Compound & Space group & Case & Functional & Median speed (heat carriers along the worst direction) [km/s] & Median lifetime (heat carriers along the worst direction) [ps] \\
\hline
MnK$_2$Te$_2$ & Ibam, No. 72 & temp. 300 K & r2SCAN+rVV10 & 1.1 & 15 \\
ordered TiGe$_{1.5}$Si$_{0.5}$ & Pmma, No. 51 & temp. 300 K & r2SCAN meta-GGA & 2.7 & 24 \\